Computed values

Q: What does r²SCAN give for Sc3AsTe in P21/m?
A: The atomic volume is 22.7 Å³/atom.